First-principles data

With hybrid DFT (HSE06), we obtain for BeZn3Te4 [R3m] a unit cell volume (hexagonal axes, Z = 3) of 655.9 Å³.

Calculations on ordered SnZrSe$_{3.5}$Te$_{0.5}$ [Pm, no. 6] with r2SCAN+D3(BJ) yield a unit cell volume of 325.6 Å³, a number of atoms in the cell of 12 and a volume per atom of 27.13 Å³.

With DFT (r2SCAN), we obtain for Zn2SnSiSb4 [I-4] a unit cell volume of 472.4 Å³ and a number of atoms in the cell of 16.

With DFT (r2SCAN), we obtain for MnAuS$_2$ [R$\bar{3}$m, no. 166] a unit cell volume (hexagonal axes) of 241.1 Å³ and a number of atoms in the cell of 12.

With DFT (r2SCAN), we obtain for InAl4As4Sb [Imm2] a unit cell volume of 501.9 Å³ and a number of formula units Z of 2.

With DFT (r2SCAN), we obtain for Ca$_3$Bi$_2$ [P$\bar{3}$m1, no. 164] (remark: doubtful: it relaxed to a cell whose proportions differ from the given one's by over 8%) a unit cell volume (5 atoms) of 178.9 Å³.

Calculations on Ca$_2$NiSi$_3$ [Pmmn, no. 59] with DFT (r2SCAN) yield a unit cell volume of 227.5 Å³ and a number of formula units Z of 2.

Calculations on TbAu2Al2 [P4/nmm] with DFT (r2SCAN) yield a unit cell volume (10 atoms) of 194.7 Å³.